Computed values

Tl₄Y₅Li₄ [I4/m, no. 87]
functional: r2SCAN meta-GGA
electrons per atom (filled shells, Y 4d): 1.9
band centre from the Fermi level (filled shells, Y 4d): -1.43 eV
electrons per atom (filled shells, Tl 6s): 1.4
band centre from the Fermi level (filled shells, Tl 6s): -6.85 eV
electrons per atom (filled shells, Tl 6p): 2.8
band centre from the Fermi level (filled shells, Tl 6p): -1.42 eV

In₄Rh₅Mo [P4/mmm, no. 123]
functional: r2SCAN meta-GGA
electrons per atom (filled shells, Mo 4d): 5.0
band centre from the Fermi level (filled shells, Mo 4d): -2.69 eV
electrons per atom (filled shells, Rh 4d): 8.4
band centre from the Fermi level (filled shells, Rh 4d): -2.53 eV
electrons per atom (filled shells, In 5s): 0.9
band centre from the Fermi level (filled shells, In 5s): -6.92 eV